Calculated properties

crystal  symmetry  theory  remark  formation enthalpy [eV per atom]
Tc2CdBa3O9  P-3m1, No. 164  r2SCAN  -  -2.30
C17H13AgClN3O4S  P-1  r2SCAN+rVV10  -  -0.18
La3Ni2As2N3  I4/mmm  r2SCAN  -  -1.13
NpAgRbBr6  P-31c, No. 163  r2SCAN+U  -  -1.47
Zn2KCsAs2  P-3m1, No. 164  r2SCAN+rVV10  -  -0.58
AlTa4C3  P63/mmc, No. 194  PBE  -  -0.59
hexagonal ZrP  P63/mmc  HSE06  doubtful: it includes the strain energy of another functional's geometry  -1.57
Mo4S7Te  R3m, No. 160  PET-OMat-S (machine-learned potential)  -  -0.62